Computed values

Q: What does r2SCAN-L give for BeZn3Se2Te2 [Pmm2] (at 4.5 GPa)?
A: The cell volume per atom is 22.6 Å^3/atom.

Task: estimate the r2SCAN meta-GGA result for Ba<sub>3</sub>Yb<sub>2</sub>O<sub>5</sub>Cl<sub>2</sub> [I4/mmm, #139].
Answer: cell volume per atom 19.7 Å^3/atom